trigonal Mg2Cd2S3Te (P3m1, no. 156), (11-20)-oriented surface, 8.4 Å film; HSE06 hybrid DFT; ⟨dNN⟩ 2.476 Å; distance between the top and bottom atomic planes of the slab 7.653 Å; minimum distance between any two atoms 2.350 Å
orthorhombic Cr2Ni2AgAu3 (Fmmm, no. 69), on the lattice of Cr2Pd2AgAu3; r2SCAN meta-GGA; ⟨dNN⟩ 2.830 Å; mean distance between the nickel site and the 12 closest atoms 2.838 Å
monoclinic PdAuCu3 (C2/c, no. 15), +3% shear strain between [010] and [100]; r2SCAN meta-GGA; ⟨dNN⟩ 2.573 Å; minimum distance from Cu to its nearest neighbors 2.514 Å; d_max from Cu to its first coordination shell 2.819 Å
orthorhombic FrKMnF5 (Pmmm, no. 47), +1.8% shear strain between [001] and [100]; HSE06 hybrid DFT; ⟨dNN⟩ 2.185 Å; minimum distance from Fr to its nearest neighbors 3.180 Å; d_max from Fr to its first coordination shell 3.346 Å
trigonal Ca3N2 (P-3m1, no. 164), (11-20)-oriented surface, 11.5 Å film; HSE06 hybrid DFT; ⟨dNN⟩ 2.320 Å; distance between the top and bottom atomic planes of the slab 9.987 Å; minimum distance between any two atoms 2.248 Å
orthorhombic ZnV2O6 (Amm2, no. 38), +2% biaxial strain in the (001) plane, other dimensions held; r2SCAN meta-GGA; ⟨dNN⟩ 1.753 Å; d_max from V to its first coordination shell 1.851 Å